Computed values

ZrHf4C5 in I4/mmm, No. 139
functional: PET-OMat-S (machine-learned potential)
conventional cell volume: 252.7 Å³
number of formula units Z: 2